## V12MoSi3 (space group Pmmm)
DFT (r2SCAN) results
V-3d N(EF) per eV per V atom: 1.02
Mo-4d N(EF) per eV per Mo atom: 0.22
Si-3p N(EF) per eV per Si atom: 0.11

## pyrite copper ditelluride
DFT (r2SCAN) results
reflectance (λ = 450 nm): 49 %
reflectance (λ = 550 nm): 50 %
reflectance (λ = 633 nm): 51 %
reflectance (λ = 650 nm): 51 %

## orthorhombic Mg8B5N10I (space group Imma), boron-on-nitrogen antisite, Wyckoff position 16j (0.14, 0.12, 0.1)
hybrid DFT (HSE06) results
charge-state transition level (3+/4+) referenced to the VBM: 0.57 eV
charge-state transition level (3+/4+) under the CBM: 3.36 eV
charge-state transition level (0/1+) referenced to the VBM: 2.02 eV
charge-state transition level (0/1+) under the CBM: 1.92 eV
charge-state transition level (1−/0) referenced to the VBM: 2.89 eV
charge-state transition level (1−/0) under the CBM: 1.04 eV

## tetragonal Ba3Zr2O7 (space group I4/mmm), potassium replacing barium, lattice site 4e (0, 0, 0.19), growth environment where the defect forms most readily
r2SCAN with HSE06 band edges results
ΔEf(q = +1) with the Fermi energy at the VBM: 0.62 eV
ΔEf(q = 0) with the Fermi energy at the VBM: 1.06 eV
ΔEf(q = -1) with the Fermi energy at the VBM: 1.86 eV

## orthorhombic Be2B2O5 (space group Cmc21)
DD-r2SCANH results
DD-r²SCANH direct–fundamental gap difference Eg,dir − Eg: 0.00 eV

## amorphous Zr55N34Ta11
DFT (r2SCAN) results
remark: a learned potential made the glass
density (d): 7.661 g/cm^3
CN_avg: 10.33
average distance between bonded atoms: 2.833 angstrom
energy of formation ΔEf: -1.026 eV atom⁻¹

## Rb2Pb3Cl8 (space group C2/m)
r2SCAN+rVV10 results
energy separation between the two highest valence bands: 0.00 eV

## trigonal Hf3VIn2C2 (space group P3m1)
DFT (r2SCAN) results
shear modulus G: 98.3 GPa
Young's modulus of elasticity: 236 GPa
Poisson ratio: 0.20
theoretical density: 10.5 g/cm^3
K: 130 GPa
universal anisotropy factor AU: 0.02

## triclinic HgWI6 (space group P-1)
r2SCAN+rVV10 results
E_f: -0.18 eV atom⁻¹

## LaZn2In (space group Cmcm)
DFT (r2SCAN) results
computed bandgap: 0.00 eV

## rhombohedral Mg2Ir3Sn2 (space group R-3m)
DFT (r2SCAN) results
ε2 at 0.5 eV excluding the intraband (Drude) term: 48
ε2 at 0.75 eV excluding the intraband (Drude) term: 29
ε2 at 1 eV excluding the intraband (Drude) term: 15
ε2 at 1.25 eV excluding the intraband (Drude) term: 14
ε2 at 1.5 eV excluding the intraband (Drude) term: 20
ε2 at 2 eV excluding the intraband (Drude) term: 18

## monoclinic Na7BiMg2HgTeO12 (space group P2)
fully quasi-harmonic phonons in HSE06 (with r2SCAN's k-mesh correction) results
average linear thermal expansion coefficient at 300 K (HSE06, full QHA): 18.0 ×10⁻⁶ K⁻¹